orthorhombic GaAlAsN (space group Pmc21, no. 26) was studied in TPSS (remark: doubtful: it includes the strain energy of another functional's geometry), where its formation energy equals -0.47 eV/atom.
Ti2Nb2Ir (space group I4/mmm) was studied in r2SCAN, where its mean Bader basin volume (Ti) equals 10.5 Å³, its mean Bader basin volume (Nb) equals 18.7 Å³ and its mean Bader basin volume (Ir) equals 23.2 Å³.
Within r2SCAN, orthorhombic Ba3In2MoO9 (space group Immm, no. 71) is found to have a rms displacement at 298 K (Mo, a) of 0.056 Å, a rms displacement at 298 K (Mo, b) of 0.056 Å, a rms displacement at 298 K (Mo, c) of 0.056 Å, a rms displacement at 298 K (O, a) of 0.107 Å, a rms displacement at 298 K (O, b) of 0.105 Å and a rms displacement at 298 K (O, c) of 0.105 Å.
CaGeN2 (space group P212121) was studied in r2SCAN, where its formation energy equals -0.79 eV/atom.
Within HSE06, tetragonal Ag3(SO4)4 (space group I-42d, no. 122) is found to have a calculated band gap of 1.09 eV.
monoclinic C18H13BrO2S (space group P21, no. 4) was studied in r²SCAN+rVV10 shifted to the HSE06 gap, where its calculated onset above band gap equals 0.04 eV, its onset of direct absorption at 10 per μm equals 2.75 eV and its direct absorption at 589 nm equals 0.00 per μm.
Within r2SCAN, tetragonal MgPd5Ga (space group P4/mmm, no. 123) is found to have a shear modulus of 34.7 GPa, a Young's modulus of 96.2 GPa, a Poisson ratio of 0.39, a density of 9.41 g/cm³, a hydrostatic bulk modulus of 142 GPa and a universal anisotropy index of 4.0.
Gd5Mo2O12 (space group P1) was studied in r²SCAN+U, where its mean Bader basin volume (Gd) equals 14.7 Å³, its mean Bader basin volume (Mo) equals 9.7 Å³ and its mean Bader basin volume (O) equals 14.1 Å³.
Within r²SCAN+U, cubic HgCo2O4 (space group Fd-3m, no. 227) is found to have a volume of 10.7 Å³/atom.
ScMgZnSn (space group Pmmm) was studied in r2SCAN, where its resistivity times mean free path along worst axis equals 17.2 ×10⁻¹⁶ Ω m².
Within LDA, monoclinic Bi2STeSe (space group P2/m, no. 10) is found to have a volume of 28.4 Å³/atom.
rhombohedral BaMg2Au2Sn2 (space group R-3m, no. 166) was studied in r2SCAN, where its unscreened plasma energy of free electrons equals 4.06 eV, its least unscreened plasma energy over polarisations equals 3.11 eV, its lowest plasmon equals 11.23 eV, its sunlight absorbed by an opaque piece equals 52 %, its daylight through a 10 nm film equals 27 % and its width of hyperbolic range equals 0.00 eV.